Ta3Mo3N4 (space group P4mm); SevenNet-l3i5 (machine-learned potential); volume of the unit cell (10 atoms) 118.1 Å³
BaMo2F8 (space group Immm); HSE06 hybrid DFT (remark: not the ground state); cell volume (Z = 2) 331.7 Å³
cubic Sr₂Cu (space group Fm3̄m, No. 225); GGA-PBEsol; cell volume V 420.4 Å³; number of atoms in the cell 12; volume per atom 35.03 Å³
orthorhombic Ag₂Cu₃NiSn₂ (space group Amm2, No. 38); GGA-PBEsol; cell volume 241.9 Å³; number of formula units Z 2
monoclinic Ba₃SrAg₄ (space group Pm, No. 6); r2SCAN meta-GGA; unit cell volume 280.2 Å³; number of formula units Z 1
LaPd5P (space group P4/mmm); GGA-PBEsol; cell volume (7 atoms) 116.3 Å³
monoclinic SnSiO₄ (space group C2, No. 5); GGA-PBE; cell volume 447.5 Å³; number of formula units Z 4; volume per atom 18.64 Å³
orthorhombic cobalt phosphoselenide (space group Pmn2₁, No. 31); r2SCAN meta-GGA; conventional cell volume (Z = 2) 89.18 Å³